Simulation summary

Calculations on TaTi2S6 [C2/m, No. 12] with HSE06 yield a D(E) averaged from about 0.2 eV below to about 0.2 eV above EF of 0.287 states/eV per atom.
With LDA, we obtain for In3PtLa4 [Pmm2, No. 25] (lattice fixed to that of La4NiIn3) a D(E) averaged from about 0.2 eV below to about 0.2 eV above EF of 1.012 states/eV per atom.
With MS-PBEl, we obtain for AuZn3 [Pm-3m] a D(E) averaged from about 0.2 eV below to about 0.2 eV above EF of 0.233 states/eV per atom and an avg. Fermi velocity vF of 13.63 10⁵ m/s.
With LAK, we obtain for Ge [P-62m, No. 189] a D(E) averaged from about 0.2 eV below to about 0.2 eV above EF of 0.459 states/eV per atom.
Calculations on the Pd3Pt3Rh(10-11) surface [R-3, No. 148] (11.4-Å-thick slab) with BEEF-vdW yield a D(E) averaged from about 0.2 eV below to about 0.2 eV above EF of 1.965 states/eV per atom.
Calculations on PdAg2Cu [I4/mmm, No. 139] with LDA yield a D(E) averaged from about 0.2 eV below to about 0.2 eV above EF of 0.295 states/eV per atom.
Calculations on RhMoZrHf [P4mm, No. 99] with MS-B86bl yield a D(E) averaged from about 0.2 eV below to about 0.2 eV above EF of 0.816 states/eV per atom and an avg. Fermi velocity vF of 3.365 10⁵ m/s.
With PBEsol, we obtain for Ti2VAlN2 [Imm2] (remark: doubtful: the average over energy may be far from the value at the Fermi level itself, and can even change the other way) a D(E) averaged from about 0.2 eV below to about 0.2 eV above EF of 0.615 states/eV per atom.